Computed values

* F$_6$NaTlZn$_2$ (space group Pmc2$_1$): r²SCAN magnetic moment 0.00 μB per formula unit
* AuCoNi$_8$V$_2$ (space group P-4m2): MVS (remark: doubtful; another spin order may be lower) net moment per formula unit 2.06 μB
* GdIr2 (space group Fd-3m): r2SCANh total magnetization 7.1 μB per formula unit
* YTi27V26C54 (space group P-3m1): r²SCAN magnetic moment 0.00 μB per formula unit
* Cu5O2(PO4)2 (space group P-1): r²SCAN net magnetic moment 0.00 μB per formula unit
* Ir$_2$MgSc (space group Fm-3m): r²SCAN total magnetic moment 0.00 μB per formula unit
* CoMn (space group Pm-3m): PBEsol net magnetic moment 4.00 μB per formula unit
* GdP$_2$Sc (space group R-3m): WC (remark: another spin order may be lower) total magnetic moment per formula unit 6.96 μB
* CdCu$_2$Se$_2$SiTe$_2$ (space group C2): r²SCAN magnetic moment 0.00 μB per formula unit
* CoCu$_5$Pd$_3$Pt (space group Pmm2): optPBE-vdW (remark: another spin order may be lower) net moment m per formula unit 1.98 μB
* Cl$_6$CuFeK$_2$ (space group P4/mmm): PBE (remark: another spin order may be lower) magnetic moment 4.47 μB per formula unit
* OTl (space group R-3m): r2SCAN+rVV10 total spin moment 0.00 μB per formula unit
* Fe$_4$ReY (space group F-43m): BEEF-vdW (remark: another spin order may be lower) total magnetization 8.94 μB per formula unit
* BaNp$_2$RhS$_4$ (space group Cmcm): r²SCAN net moment m per formula unit 0.00 μB
* In$_3$S$_2$Sc$_3$Se$_4$ (space group P-3m1): r2SCAN+rVV10 magnetic moment 0.00 μB per formula unit
* H$_5$KNa$_2$Zn (space group I4/mcm): r²SCAN magnetic moment 0.00 μB/formula unit